First-principles data

compound & symmetry & case & method & result \\
\hline
Ca3AlP3 & Pnma & at 300 K & r²SCAN & frequency below which heat is carried in 100 nm grains (50%) 91 cm-1; frequency below which heat is carried in 100 nm grains (90%) 209 cm-1 \\
Ca2FeN2 & C2/m, No. 12 & T = 600 K & r²SCAN & frequency below which heat is carried in 100 nm grains (50%) 94 cm-1; frequency below which heat is carried in 100 nm grains (90%) 209 cm-1 \\
phenakite-type Li2BeF4 & - & T = 300 K & r²SCAN & frequency below which heat is carried in 100 nm grains (50%) 62 cm-1; frequency below which heat is carried in 100 nm grains (90%) 187 cm-1 \\
MnTi(SO4)3 & R3c & at 300 K & r2SCAN+U & frequency below which heat is carried in 100 nm grains (50%) 57 cm-1 \\
CrF3 & R-3c, No. 167 & T = 300 K & r2SCAN+U & frequency below which heat is carried in 100 nm grains (50%) 116 cm-1; frequency below which heat is carried in 100 nm grains (90%) 357 cm-1 \\
Ca2MoO4 & Pbca, No. 61 & T = 600 K & r2SCAN+U & frequency below which heat is carried in 100 nm grains (50%) 85 cm-1; frequency below which heat is carried in 100 nm grains (90%) 251 cm-1 \\
BaMg2V2O8 & I41/acd, No. 142 & T = 600 K & r²SCAN & frequency below which heat is carried in 100 nm grains (50%) 63 cm-1; frequency below which heat is carried in 100 nm grains (90%) 311 cm-1 \\
BiCr3(BO3)4 & R32 & at 300 K & r2SCAN+U & frequency below which heat is carried in 100 nm grains (50%) 125 cm-1; frequency below which heat is carried in 100 nm grains (90%) 286 cm-1 \\
Sr4GeN4 & P21/c, No. 14 & T = 300 K & r²SCAN & frequency below which heat is carried in 100 nm grains (50%) 50 cm-1; frequency below which heat is carried in 100 nm grains (90%) 157 cm-1 \\
SbB3O6 & C2, No. 5 & T = 600 K & r²SCAN & frequency below which heat is carried in 100 nm grains (90%) 654 cm-1 \\
Sr2FeCrAsO3 & P4/nmm, No. 129 & T = 300 K & r²SCAN & frequency below which heat is carried in 100 nm grains (50%) 84 cm-1; frequency below which heat is carried in 100 nm grains (90%) 269 cm-1 \\
Cr4GeSe8 & F-43m & at 300 K & r²SCAN & frequency below which heat is carried in 100 nm grains (50%) 49 cm-1; frequency below which heat is carried in 100 nm grains (90%) 106 cm-1 \\